Simulation summary

We ran r²SCAN+SOC on Ag2 Ca1 In1 in Fm-3m and found that its enthalpy of formation is -0.3 eV/atom. We ran r²SCAN+U shifted to the HSE06 gap on Co1 Cs2 Li1 O4 in Fddd and found that its calculated absorption onset relative to the band gap is 0.00 eV, its α_direct at λ = 589 nm is 0.00 per μm and its limiting efficiency of a 0.5-micrometre-thick solar cell based on the direct absorption spectrum is 13.1 %.